## SrZnIn3 (No. 107)
r²SCAN results
D_calc: 6.38 g/cm^3
formation energy with respect to competing phases: -12 meV/atom
cohesive energy: 2.51 eV per atom
N(EF): 0.24 per eV per atom

## MgIrAs (No. 62)
r²SCAN+rVV10 results
D_calc: 9.93 g/cm^3
formation energy with respect to competing phases: 92 meV/atom
cohesive energy: 4.61 eV per atom
N(EF): 0.315 per eV per atom

## Pt2ScTe6 (No. 164)
rev-vdW-DF2 results
D_calc: 8.36 g/cm^3
formation energy with respect to competing phases: -2 meV/atom
N(EF): 0.24 per eV per atom

## TlCl2 (No. 121)
r²SCAN+rVV10 results
D_calc: 4.68 g/cm^3
formation energy with respect to competing phases: 41 meV/atom
cohesive energy: 2.67 eV per atom
lab value: TlCl2 (scheelite type, I41/a): density 4.64 g/cm³